Calculated properties

ScIrCoSn intermetallic (F-43m, cubic) by DFT-r2SCAN => unit cell volume 256.3 Å³, number of atoms in the cell 16
KRbNa2ZrS3Se (Cm) by DFT-PBEsol (remark: doubtful: the cells may differ in a second way, such as a distortion that only some of them made, so their differences needn't come from the stated change) => unit-cell volume 638.0 Å³, number of atoms in the cell 18
ordered Mg0.5Zn0.5 (P-6m2, hexagonal) by PBE+D4 => volume of the conventional unit cell 36.16 Å³, number of atoms in the cell 2
lanthanum iron silicide (LaFe2Si) (R-3m, rhombohedral) by DFT-r2SCAN => cell volume V (hexagonal axes) 225.6 Å³, number of formula units Z 3
CaMg3H4N4 (P2) by DFT-PBEsol => cell volume 124.8 Å³, number of formula units Z 1
NiSnSb2 (P3m1) by DFT-r2SCAN => conventional cell volume 112.5 Å³, number of formula units Z 1, volume per atom 28.14 Å³
MnGa2 intermetallic (P4/mmm, tetragonal) by r2SCAN+rVV10 => unit cell volume (3 atoms) 44.37 Å³
calcium bismuth oxide (CaBi2O6) (P-31m, trigonal) by DFT-r2SCAN => volume of the unit cell (Z = 1) 132.6 Å³
vanadium molybdenum cobalt boride (VMoCo2B6) (Amm2, orthorhombic) by DFT-PBE => unit cell volume (Z = 2) 162.6 Å³, volume per atom 8.130 Å³
cobalt nickel silicide (Co3Ni2Si10) (R-3m, rhombohedral) by DFT-PBE => volume of the conventional unit cell (hexagonal axes, 45 atoms) 583.7 Å³
lutetium platinum phosphide (LuPtP) (P-6m2, hexagonal) by r2SCAN+SOC => volume of the conventional unit cell (3 atoms) 54.31 Å³
BaMnF6 (Cmme) by PBE+U => unit-cell volume 475.2 Å³, number of atoms in the cell 32
MnCo2AuN (P4/mmm) by r2SCAN+rVV10 => cell volume (5 atoms) 57.74 Å³
Nb3C2 (P4/mbm) by DFT-HSE06 => unit cell volume 119.1 Å³, number of formula units Z 2
GaCoF6 (R-3) by DFT-PBEsol => conventional cell volume (hexagonal axes) 284.2 Å³, number of formula units Z 3
Re2Ru3Os2Ir5 intermetallic (Amm2, orthorhombic) by DFT-r2SCAN => unit cell volume (24 atoms) 336.5 Å³
Ag4Au4In intermetallic (I4/mmm, tetragonal) by DFT-r2SCAN => unit cell volume 320.9 Å³, number of atoms in the cell 18
Ba3SiO (R-3, rhombohedral) by r2SCAN+rVV10 => cell volume (hexagonal axes, Z = 6) 991.5 Å³
YRuIn5 intermetallic (P4/mmm, tetragonal) by PET-OMat-S (machine-learned potential) => volume of the conventional unit cell 164.5 Å³, number of formula units Z 1
NiClI (R3m, rhombohedral) by PBE+D3(BJ) => unit-cell volume (hexagonal axes, 9 atoms) 214.4 Å³
nickel cobalt oxide (NiCoO3) (R-3, rhombohedral) by r2SCAN+U => cell volume (hexagonal axes) 276.3 Å³, number of formula units Z 6
rubidium gadolinium manganese fluoride (RbGdMnF6) (P-3, trigonal) by DFT-PBE => unit cell volume (Z = 2) 271.8 Å³
In (I4/mmm) by WC => volume of the conventional unit cell (2 atoms) 51.26 Å³
ordered In0.25Ga0.75As (P-4m2, tetragonal) by DFT-PBEsol => cell volume V 191.7 Å³, number of atoms in the cell 8, volume per atom 23.97 Å³
Y2PdAg intermetallic (Fm-3m, cubic) by r2SCAN-L => volume of the conventional unit cell 363.4 Å³, number of formula units Z 4
ZrMnNi6 intermetallic (P4/mmm, tetragonal) by MACE-MPA-0 (machine-learned potential) => conventional cell volume 99.43 Å³, number of atoms in the cell 8
trirutile WV2O6 by r2SCAN+U => volume of the conventional unit cell (18 atoms) 191.9 Å³, volume per atom 10.66 Å³
BaLaPt50 (R-3) by DFT-r2SCAN => conventional cell volume (hexagonal axes, Z = 3) 2480 Å³, volume per atom 15.90 Å³
potassium borofluoride (F-43m, cubic) by DFT-r2SCAN => conventional cell volume (Z = 4) 369.8 Å³, volume per atom 15.41 Å³
Sr5Hg3 (I4/mcm) by DFT-r2SCAN => volume of the unit cell (32 atoms) 1193 Å³
potassium germanide (KGe6) (Cmcm, orthorhombic) by PET-OMat-S (machine-learned potential) => cell volume (Z = 4) 687.9 Å³
CoPd2Ni9 intermetallic (P4/mmm, tetragonal) by DFT-PBEsol => unit cell volume 133.7 Å³, number of formula units Z 1, volume per atom 11.14 Å³